DFT results

Ba2 H2 S1 (#139); PET-MAD-S 1.6 (machine-learned potential); cell volume per atom 22.8 Å^3/atom
Co7 Ge6 Ti4 (#229); r2SCAN meta-GGA; frequency of the highest phonon mode 354 cm^-1; centroid of the phonon DOS 208 cm^-1; equivalent Debye temperature for the first phonon frequency moment 399 K; largest gap in the phonon spectrum 0 cm^-1; zero-point energy 38.7 meV per atom; heat capacity per unit mass at constant volume and 298 K 0.372 J g⁻¹ K⁻¹